Crystal; Symmetry; System; Theory; Volume change [%]
hexagonal La2O2S; P-3m1; at 4 GPa; PBEsol; -3.372